Calculations on Pd2ZrIn (P63/mmc) with r²SCAN yield an electrons per atom (filled shells, Pd 4d) of 9.2, a band centre from the Fermi level (filled shells, Pd 4d) of -3.49 eV, an electrons per atom (filled shells, Zr 4d) of 2.8, a band centre from the Fermi level (filled shells, Zr 4d) of -2.27 eV, an electrons per atom (filled shells, In 5s) of 1.2 and a band centre from the Fermi level (filled shells, In 5s) of -6.15 eV. Calculations on LaSc2O4 (Fd-3m) with r²SCAN yield an electrons per atom (filled shells, O 2p) of 4.9 and a band centre from the Fermi level (filled shells, O 2p) of -6.38 eV. With r²SCAN, we obtain for Ba5In2Sn (I4/mcm) an electrons per atom (filled shells, Sn 5s) of 1.8, a band centre from the Fermi level (filled shells, Sn 5s) of -6.32 eV, an electrons per atom (filled shells, Sn 5p) of 4.3 and a band centre from the Fermi level (filled shells, Sn 5p) of -0.94 eV. Calculations on monoclinic Ag2 Mo2 O11 Se2 (C2/c) with r²SCAN yield an electrons per atom (filled shells, O 2p) of 4.8 and a band centre from the valence band top (filled shells, O 2p) of -3.52 eV. Calculations on BaMn(SeO4)2 (R-3) with r2SCAN+U yield an electrons per atom (filled shells, O 2p) of 4.9 and a band centre from the valence band top (filled shells, O 2p) of -3.47 eV. Calculations on hexagonal cupric sulfide (P6_3mc) with r²SCAN yield an electrons per atom (filled shells, Cu 3d) of 9.5, a band centre from the Fermi level (filled shells, Cu 3d) of -2.72 eV, an electrons per atom (filled shells, S 3p) of 4.8 and a band centre from the Fermi level (filled shells, S 3p) of -3.50 eV. Calculations on trigonal TiMo3Ga2C2 (titanium molybdenum gallium carbide) (P3m1) with r²SCAN yield an electrons per atom (filled shells, Ga 4p) of 2.1, a band centre from the Fermi level (filled shells, Ga 4p) of -3.45 eV, an electrons per atom (filled shells, C 2p) of 3.1 and a band centre from the Fermi level (filled shells, C 2p) of -5.23 eV. Calculations on triclinic C1 La2 Si1 (P1) with r²SCAN yield an electrons per atom (filled shells, C 2p) of 3.0 and a band centre from the Fermi level (filled shells, C 2p) of -4.42 eV. With r²SCAN, we obtain for orthorhombic LiBiZnO4 (lithium bismuth zinc oxide) (Imma) an electrons per atom (filled shells, Bi 6s) of 1.0, a band centre from the valence band top (filled shells, Bi 6s) of -9.21 eV, an electrons per atom (filled shells, Bi 6p) of 1.1, a band centre from the valence band top (filled shells, Bi 6p) of -4.51 eV, an electrons per atom (filled shells, Zn 3d) of 9.9 and a band centre from the valence band top (filled shells, Zn 3d) of -4.41 eV. With r²SCAN, we obtain for tetragonal Ga1 O6 Ru1 Sb1 (P4_2nm) an electrons per atom (filled shells, Ga 4s) of 0.5, a band centre from the valence band top (filled shells, Ga 4s) of -7.24 eV, an electrons per atom (filled shells, Ga 4p) of 0.7, a band centre from the valence band top (filled shells, Ga 4p) of -5.35 eV, an electrons per atom (filled shells, Ru 4d) of 5.8 and a band centre from the valence band top (filled shells, Ru 4d) of -3.29 eV. With r2SCAN+rVV10, we obtain for Cs2LiEuI6 (Fm-3m) an electrons per atom (filled shells, Cs 5p) of 6.0, a band centre from the Fermi level (filled shells, Cs 5p) of -7.49 eV, an electrons per atom (filled shells, Eu 5d) of 1.8, an electrons per atom (filled shells, Eu 4f) of 6.5, a band centre from the Fermi level (filled shells, Eu 4f) of -0.87 eV and an electrons per atom (filled shells, I 5p) of 5.5. Calculations on LaGdO2 (R-3m) with r²SCAN yield an electrons per atom (filled shells, La 5d) of 2.0, a band centre from the Fermi level (filled shells, La 5d) of -2.36 eV, an electrons per atom (filled shells, La 4f) of 0.2, a band centre from the Fermi level (filled shells, La 4f) of -2.53 eV, an electrons per atom (filled shells, Gd 5d) of 1.4 and a band centre from the Fermi level (filled shells, Gd 5d) of -5.11 eV. With r²SCAN, we obtain for monoclinic Ca2GaGe (calcium gallium germanide) (P2_1/m) an electrons per atom (filled shells, Ga 4s) of 1.4, a band centre from the Fermi level (filled shells, Ga 4s) of -5.83 eV, an electrons per atom (filled shells, Ga 4p) of 2.9, a band centre from the Fermi level (filled shells, Ga 4p) of -1.68 eV, an electrons per atom (filled shells, Ge 4s) of 1.5 and a band centre from the Fermi level (filled shells, Ge 4s) of -8.14 eV. Calculations on tetragonal YScPd2 intermetallic (P4/mmm) with r²SCAN yield an electrons per atom (filled shells, Y 4d) of 2.0, a band centre from the Fermi level (filled shells, Y 4d) of -2.46 eV, an electrons per atom (filled shells, Sc 3d) of 1.7, a band centre from the Fermi level (filled shells, Sc 3d) of -2.42 eV, an electrons per atom (filled shells, Pd 4d) of 9.3 and a band centre from the Fermi level (filled shells, Pd 4d) of -3.56 eV. With r²SCAN, we obtain for monoclinic Ca2Pd6P (calcium palladium phosphide) (C2/m) an electrons per atom (filled shells, Pd 4d) of 9.4, a band centre from the Fermi level (filled shells, Pd 4d) of -3.06 eV, an electrons per atom (filled shells, P 3p) of 3.5 and a band centre from the Fermi level (filled shells, P 3p) of -5.30 eV. Calculations on K2NHS2O6 (C2/c) with r²SCAN yield an electrons per atom (filled shells, S 3p) of 1.4, a band centre from the valence band top (filled shells, S 3p) of -6.62 eV, an electrons per atom (filled shells, O 2p) of 4.9 and a band centre from the valence band top (filled shells, O 2p) of -2.85 eV. Calculations on orthorhombic Y3MoO7 (yttrium molybdenum oxide) (C222_1) with r2SCAN+U yield an electrons per atom (filled shells, Y 4d) of 1.1, a band centre from the valence band top (filled shells, Y 4d) of -3.62 eV, an electrons per atom (filled shells, Mo 4d) of 3.4, a band centre from the valence band top (filled shells, Mo 4d) of -4.79 eV, an electrons per atom (filled shells, O 2p) of 4.9 and a band centre from the valence band top (filled shells, O 2p) of -3.23 eV. With r²SCAN, we obtain for B2 YRh an electrons per atom (filled shells, Y 4d) of 2.0, a band centre from the Fermi level (filled shells, Y 4d) of -2.55 eV, an electrons per atom (filled shells, Rh 4d) of 8.4 and a band centre from the Fermi level (filled shells, Rh 4d) of -2.47 eV. With r²SCAN, we obtain for tetragonal TiNi15Sn4 intermetallic (P4/mmm) an electrons per atom (filled shells, Sn 5p) of 2.9 and a band centre from the Fermi level (filled shells, Sn 5p) of -4.57 eV. With r2SCAN+rVV10, we obtain for C5H15B10IO2 (P-1) an electrons per atom (filled shells, C 2p) of 2.6, a band centre from the valence band top (filled shells, C 2p) of -5.35 eV, an electrons per atom (filled shells, H 1s) of 0.8, a band centre from the valence band top (filled shells, H 1s) of -3.96 eV, an electrons per atom (filled shells, B 2p) of 2.1 and a band centre from the valence band top (filled shells, B 2p) of -3.79 eV. Calculations on TiMoP (P-62m) with r²SCAN yield an electrons per atom (filled shells, Ti 3d) of 2.9, a band centre from the Fermi level (filled shells, Ti 3d) of -2.15 eV, an electrons per atom (filled shells, Mo 4d) of 5.6, a band centre from the Fermi level (filled shells, Mo 4d) of -2.46 eV, an electrons per atom (filled shells, P 3p) of 3.6 and a band centre from the Fermi level (filled shells, P 3p) of -4.74 eV. With r2SCAN+rVV10, we obtain for Rb3VTeSe3 (R3m) an electrons per atom (filled shells, Rb 4p) of 6.0, a band centre from the valence band top (filled shells, Rb 4p) of -10.59 eV, an electrons per atom (filled shells, V 3d) of 3.7, a band centre from the valence band top (filled shells, V 3d) of -1.83 eV, an electrons per atom (filled shells, Te 5s) of 1.8 and a band centre from the valence band top (filled shells, Te 5s) of -9.54 eV. With r²SCAN, we obtain for orthorhombic Cu2InSn intermetallic (Amm2) an electrons per atom (filled shells, Sn 5s) of 1.6, a band centre from the Fermi level (filled shells, Sn 5s) of -7.03 eV, an electrons per atom (filled shells, Sn 5p) of 2.7 and a band centre from the Fermi level (filled shells, Sn 5p) of -3.56 eV. Calculations on monoclinic C6H10Br2N2 (P2_1/c) with r2SCAN+rVV10 yield an electrons per atom (filled shells, C 2p) of 2.8, a band centre from the valence band top (filled shells, C 2p) of -4.69 eV, an electrons per atom (filled shells, H 1s) of 0.6, a band centre from the valence band top (filled shells, H 1s) of -6.60 eV, an electrons per atom (filled shells, N 2p) of 3.9 and a band centre from the valence band top (filled shells, N 2p) of -7.85 eV.